{"compound": "tetragonal Cu4LaBa3", "space_group": "P4/mmm", "method": "PET-OMat-S (machine-learned potential)", "remark": "without LO-TO splitting", "highest zone-center phonon [cm⁻¹]": 117}